First-principles data

BaSrI2Cl2 (R3m) by DFT-HSE06 (remark: doubtful: the cell and its end members may not have kept one structure) -> energy of mixing from BaSrCl4 and BaSrI4 in the R-3m structure 79.40 meV/atom